## ordered Ge$_{0.25}$Si$_{0.75}$O$_{2}$ [No. 154], oxygen monovacancy, growth environment most conducive to this defect, lattice site 6c (0.21, 0.64, 0.8)
r2SCAN with HSE06 band edges results
remark: further charges may be stable
defect formation energy E^f for a mid-gap Fermi level: 2.89 eV